Calculated properties

Task: estimate the r2SCAN+rVV10 result for orthorhombic ZrGeTeSe3 (space group Cmc21).
Answer: band centre from the valence band top (filled shells, Te 5s) -10.99 eV, electrons per atom (filled shells, Te 5p) 4.0, band centre from the valence band top (filled shells, Te 5p) -2.82 eV, electrons per atom (filled shells, Se 4p) 4.4 and band centre from the valence band top (filled shells, Se 4p) -3.10 eV

Q: What does r2SCAN+rVV10 give for orthorhombic InSr3As3 (space group Pnma)?
A: The band centre from the valence band top (filled shells, As 4p) is -1.61 eV.